DFT results

ZnIn2SeS3 (space group P1)
functional: r2SCAN and r2SCAN+rVV10
remark: signs depend on the cell's orientation
linear electro-optic coefficient r32: -0.34 pm/V
linear electro-optic coefficient r21: -0.33 pm/V
linear electro-optic coefficient r11: -0.31 pm/V
linear electro-optic coefficient r23: -0.17 pm/V
linear electro-optic coefficient r61: -0.13 pm/V
linear electro-optic coefficient r13: -0.09 pm/V

LaInGeS4 (space group P21)
functional: r2SCAN and r2SCAN+rVV10
remark: signs depend on the cell's orientation
linear electro-optic coefficient r32: -3.30 pm/V
linear electro-optic coefficient r22: 2.71 pm/V
linear electro-optic coefficient r12: -1.52 pm/V
linear electro-optic coefficient r61: 1.46 pm/V
linear electro-optic coefficient r52: 0.81 pm/V
linear electro-optic coefficient r43: 0.47 pm/V